DFT results

CsLaMnCl$_6$ (No. 149); r2SCAN+U+rVV10; magnetic moment: 5.00 μB/formula unit
Fe$_2$CoPd$_2$Ni$_3$ (No. 12); rev-vdW-DF2 (remark: another spin order may be lower); magnetic moment: 9.89 μB/formula unit